Formula; Symmetry; Method; Result
orthorhombic CoPSe; Pca2_1; HSE06; "cell volume V (Z = 4) 172.3 Å³; volume per atom 14.36 Å³"
WC-type MoN; -; LDA; cell volume (2 atoms) 19.63 Å³
monoclinic Gd2SiO5; -; r²SCAN+rVV10; "conventional cell volume 409.9 Å³; number of formula units Z 4; volume per atom 12.81 Å³"
cubic ordered Sr0.5Ca0.5Hf0.5Ti0.5O3; F-43m; PBE; "unit cell volume 518.0 Å³; number of atoms in the cell 40"